| compound | symmetry | theory | remark | result |
|---|---|---|---|---|
| CuYO2 | P2/c, monoclinic | r²SCAN+U | - | total moment μ_tot 0.00 μB per formula unit |
| Sn4Co8Y3 | P6_3mc, hexagonal | r2SCAN | the magnetic order is undecided | magnetic moment 0.00 μB/formula unit |
| Fe2CuSr3O9 | P-3m1, trigonal | r²SCAN+U | - | total magnetic moment 0.00 μB per formula unit |
| CuGeTeCl | P3m1, trigonal | r2SCAN | - | total magnetic moment per formula unit 0.00 μB |
| LiMnZr2F11 | C2/m | PBE+U | another spin order may be lower | total moment μ_tot 5.00 μB per formula unit |
| NaLa2C3O9F | P-6m2, hexagonal | r²SCAN+rVV10 | - | total moment μ_tot 0.00 μB per formula unit |
| YCo2P2 | I4/mmm | r2SCAN | other calculations of this phase find no net moment | magnetic moment per formula unit 1.61 μB |
| Cs2Pu3RuO12 | P-1 | r²SCAN+U | - | net magnetic moment 10.00 μB per formula unit |